First-principles data

With VASP (PBE+U), we obtain for the Hg defect in 3e16 cm⁻³ doped Ga₂₁In₁₅N₃₆ of thickness 1000 nm an open-circuit voltage Voc of 1.46 V.